Computed values

Q: What does r2SCAN give for V2FeNi (P4/mmm)?
A: The average on-site plus induced spin moment μ<sub>s</sub> per V is 2.02 μ_B and the average on-site plus induced spin moment μ<sub>s</sub> per Fe is 2.23 μ_B.

Q: What does r2SCAN give for Ge<sub>3</sub>InPt<sub>4</sub>Sr<sub>2</sub> (#115)?
A: The EFG tensor eigenvalue V<sub>zz</sub> for Sr is 2.23 ×10²¹ V/m², the (V<sub>xx</sub> − V<sub>yy</sub>)/V<sub>zz</sub> at the Sr site is 0.30, the magnitude of the Sr quadrupole coupling constant is 16.5 MHz, the highest Sr NQR frequency is 2.72 MHz, the EFG tensor eigenvalue V<sub>zz</sub> for In is -5.84 ×10²¹ V/m² and the (V<sub>xx</sub> − V<sub>yy</sub>)/V<sub>zz</sub> at the In site is 0.00.